Simulation summary

* zinc(II) oxide (ZnO), -0.8% biaxial strain parallel to (112̄0): DFT-r2SCAN calculated E_gap 1.22 eV [measured: unstrained ZnO (P63mc): band gap 3.44 eV (0 K)]